First-principles data

Task: estimate the DFT-HSE06 result for Cl8RaSr3 (I4/mmm).
Answer: theoretical VBM–CBM gap 6.5 eV

Task: estimate the DFT-r2SCAN result for Ba2Pd2Zn (Immm).
Answer: mean Ba Bader volume 28.3 Å^3, mean Pd Bader volume 27.3 Å^3 and mean Zn Bader volume 22.1 Å^3